Calculated properties

Formula, Symmetry, Functional, Unit-cell volume (Z = 2) [Å³], Volume per atom [Å³]
AgCu₂Sn, Pmmn, GGA-PBE, 130.6, 16.33